Simulation summary

DFT-r2SCAN gives K4CdAs2 (space group #166) a volume of the unit cell (hexagonal axes) of 807.5 Å³ and a number of atoms in the cell of 21. DFT (LDA) gives Zn2PBr (space group #160) a volume of the unit cell (hexagonal axes) of 266.1 Å³ and a number of atoms in the cell of 12. DFT-PBE predicts that WC-type MoN (space group P-6m2) has a cell volume V (2 atoms) of 20.39 Å³. DFT-r2SCAN gives Sc4Au2CuGa (space group #166) a unit cell volume (hexagonal axes) of 449.1 Å³ and a number of atoms in the cell of 24.